Calculated properties

r2SCAN+rVV10 run on Si-Al-Ge-O glass (cation ratio Si:Al:Ge = 61:30:9) (remark: a learned potential made the glass) finished: density ρ = 2.54 g cm⁻³
r2SCAN+SOC run on CaZnTi2O6 (C2/c), electrons as charge carriers finished: (PF/τ)_max (300 K) = 17 ×10¹⁰ W/(m K² s), (PF/τ)_max (600 K) = 20 ×10¹⁰ W/(m K² s), (PF/τ)_max (900 K) = 20 ×10¹⁰ W/(m K² s)
r2SCAN+rVV10 run on 1L WS2/Au (111) finished: W_ad (unrelaxed) = 0.584 J/m^2, sheet-to-surface distance = 2.91 Å, contact work function = 5.28 eV, change in E_vac after adding the 2D layer = -0.636 eV
r2SCAN+U run on CaCo7B16O32 (C2) finished: maximum local magnetic moment = 2.63 μ_B, saturation magnetic polarisation J_s = 0.08 T, energy gain of the FM state over the most stable alternative spin configuration = -4 meV per magnetic atom
r²SCAN run on YRhO3 (130) surface (Cmcm) finished: surface energy γ = 1.50 J/m^2
r²SCAN run on Y2TiAl3 (R-3m) finished: formation energy per atom = -0.49 eV atom⁻¹
r²SCAN run on stannite-type CuZn2GaSe4, self-trapped electron polaron (remark: no self-trapped carrier was found) finished: E_ST = 0.00 eV
r2SCAN shifted to the HSE06 gap+SOC run on Cs2LiLaAt6 (Fm-3m) finished: zero-frequency electronic refractive index = 2.09, high-frequency relative permittivity = 4.38, refractive index n (λ = 589 nm) = 2.23, Abbe no. = 9.1, direct-transition absorption onset at α = 1 × 10⁴ cm⁻¹ = 3.12 eV, computed E_onset − E_g = 0.08 eV
PET-OMAD-S (machine-learned potential) run on V2SiGe (P2_1) finished: atomic volume = 13.4 A^3/atom
SevenNet-0 (machine-learned potential) run on InSnF5 (Immm) finished: compression modulus = 33 GPa
r2SCAN+rVV10 run on C15H11ClLiN3O4 (P-1) finished: energy separation between the two highest valence bands = 0.18 eV
r2SCAN+rVV10 run on Ba8RhPt3 (R-3m) finished: shear modulus = 6.8 GPa, Young's modulus (Y) = 17.7 GPa, ν = 0.30, density ρ = 5.68 g cm⁻³, bulk modulus (K) = 13.1 GPa, universal anisotropic index = 1.8